Crystal, Space group, Functional, Result
CsTcCl5, Pmmn, r²SCAN+rVV10, cell volume 378.8 Å³; number of atoms in the cell 14; volume per atom 27.06 Å³
hafnium(IV) silicate, Cmmm, SCAN, cell volume (12 atoms) 119.9 Å³
GeSi2O6, C2, rigid-ion Morse (force field), cell volume (18 atoms) 247.4 Å³
CoFeAlO4, Imma, PBE, cell volume 284.8 Å³; number of atoms in the cell 28
SiSn, P-4m2, PET-OMat-S (machine-learned potential), cell volume (8 atoms) 221.5 Å³; volume per atom 27.69 Å³
BiHf5N4, C2/m, PBEsol, cell volume (20 atoms) 313.3 Å³
Li11Co6O16(O2), P1, r²SCAN+U, cell volume 285.6 Å³; number of formula units Z 1
Ba6RhSn2, P2_1/c, r²SCAN, cell volume 811.1 Å³; number of formula units Z 2
K2MgTe2, Ibam, r²SCAN+rVV10, cell volume (20 atoms) 738.6 Å³
BaTiN2, I-42d, PBEsol, cell volume 266.9 Å³; number of formula units Z 4; volume per atom 16.68 Å³
NaH2OCl, Cmcm, MACE-MPA-0+D3(BJ) (machine-learned potential), cell volume 563.1 Å³; number of atoms in the cell 40
V2O5, P21/c, r²SCAN+U, cell volume 375.5 Å³; number of formula units Z 4
AgAuTe, Cmcm, r²SCAN+D4, cell volume (12 atoms) 311.9 Å³
Cu2SiSe3, Cc, r²SCAN+rVV10, cell volume (48 atoms) 979.7 Å³
SnNb2(CP3O12)(PO4)3, R3, r²SCANh, cell volume (hexagonal axes) 1347 Å³; number of atoms in the cell 102; volume per atom 13.21 Å³
iridium, R-3m, r²SCAN, "cell volume (hexagonal axes, 9 atoms) 128.2 Å³"